Simulation summary

| formula | space group | theory | result |
|---|---|---|---|
| Sn2SiGe3 | P3m1 | GFN1-xTB (tight binding) | cell volume V (Z = 1) 158.2 Å³; volume per atom 26.36 Å³ |
| Fe2CoNiB4 | Pm | revTPSS | volume of the conventional unit cell (Z = 2) 122.8 Å³ |
| high-temperature clinoenstatite (MgSiO3) | C2/c | SevenNet-0 (machine-learned potential) | cell volume 446.8 Å³; number of atoms in the cell 40 |
| AlOF | Pmn21 | DFT-r2SCAN | unit cell volume 56.10 Å³; number of atoms in the cell 6; volume per atom 9.350 Å³ |